## galena (lead monosulfide) (space group Fm3̄m)
DFT-PBEsol results
unit cell volume: 206.2 Å³
number of atoms in the cell: 8

## O₈PbSiTi₂ (space group P3m1)
DFT (LDA) results
unit cell volume: 279.4 Å³
number of formula units Z: 1

## ordered Hf₀.₅Ti₀.₅O₂ (space group R3̄m)
revTPSS results
unit cell volume (hexagonal axes, 18 atoms): 181.0 Å³
volume per atom: 10.06 Å³

## CaLiN (space group Pnma)
PET-OMat-S (machine-learned potential) results
unit cell volume (12 atoms): 172.3 Å³